{"formula": "Sc2Te3", "sg": "#12", "case": "holes", "xc": "HSE06 + SOC", "highest power factor over relaxation time (300 K) [×10¹⁰ W/(m K² s)]": 3.6, "highest power factor over relaxation time (600 K) [×10¹⁰ W/(m K² s)]": 9.8, "highest power factor over relaxation time (900 K) [×10¹⁰ W/(m K² s)]": 17}
{"formula": "PbCdOCl2", "sg": "#14", "case": "electrons", "xc": "HSE06 + SOC", "highest power factor over relaxation time (with a coefficient of at least 100 microvolt per K, 300 K) [×10¹⁰ W/(m K² s)]": 6.4}
{"formula": "Pb2ZrTiO6", "sg": "#8", "case": "electrons", "xc": "r2SCAN + SOC", "highest power factor over relaxation time (with a coefficient of at least 100 microvolt per K, 300 K) [×10¹⁰ W/(m K² s)]": 8.8}
{"formula": "HP2-SiS2", "case": "electrons", "xc": "HSE06 + SOC", "highest power factor over relaxation time (300 K) [×10¹⁰ W/(m K² s)]": 6.7, "highest power factor over relaxation time (600 K) [×10¹⁰ W/(m K² s)]": 15, "highest power factor over relaxation time (900 K) [×10¹⁰ W/(m K² s)]": 22}
{"formula": "CdZnTe2", "sg": "R3m", "case": "electrons", "xc": "HSE06 + SOC", "highest power factor over relaxation time (with a coefficient of at least 100 microvolt per K, 900 K) [×10¹⁰ W/(m K² s)]": 6.6}
{"formula": "Zn2Sn2SbAs3", "sg": "#5", "case": "electrons", "xc": "r2SCAN + SOC", "remark": "The undoped crystal's own electrons and holes change the coefficient by 10 μV/K or more up to 10¹⁸ per cm³ at 600 K and up to 10¹⁹ at 900 K, and the second set's often at heavier doping and lower temperature too. Those values hang on the gap, and on giving electrons and holes the same relaxation time. r2SCAN usually makes a gap too narrow. HSE06 gives these bands a gap of 0.46 eV", "highest power factor over relaxation time (300 K) [×10¹⁰ W/(m K² s)]": 4.1, "highest power factor over relaxation time (600 K) [×10¹⁰ W/(m K² s)]": 16, "highest power factor over relaxation time (900 K) [×10¹⁰ W/(m K² s)]": 35}
{"formula": "Ba3ScTe5", "sg": "#193", "case": "electrons", "xc": "r2SCAN + SOC", "remark": "The undoped crystal's own electrons and holes change the coefficient by 10 μV/K or more up to 10²¹ per cm³ at 300 K, up to 10²¹ at 600 K and up to 10²¹ at 900 K, and the second set's often at heavier doping and lower temperature too. Those values, of which some even have their sign reversed, hang on the overlap, and on giving electrons and holes the same relaxation time. r2SCAN can close a real gap. HSE06 gives these bands no gap", "highest power factor over relaxation time (300 K) [×10¹⁰ W/(m K² s)]": 0.38, "highest power factor over relaxation time (600 K) [×10¹⁰ W/(m K² s)]": 0.0011}
{"formula": "wadeite (K2ZrSi3O9)", "case": "electrons", "xc": "HSE06 + SOC", "highest power factor over relaxation time (600 K) [×10¹⁰ W/(m K² s)]": 13, "highest power factor over relaxation time (900 K) [×10¹⁰ W/(m K² s)]": 21}